Calculated properties

r2SCAN + spin-orbit coupling run on PbZrO3 (Imma), n-type carriers finished: S (900 K, doping 1e+18 cm⁻³) = -516 uV/K, S (900 K, doping 1e+19 cm⁻³) = -320 uV/K, S (900 K, doping 1e+20 cm⁻³) = -144 uV/K
r2SCAN + spin-orbit coupling run on KAlAs2O7 (P-1), n-type carriers finished: S (900 K, doping 1e+18 cm⁻³) = -551 uV/K, S (900 K, doping 1e+19 cm⁻³) = -354 uV/K, S (900 K, doping 1e+20 cm⁻³) = -170 uV/K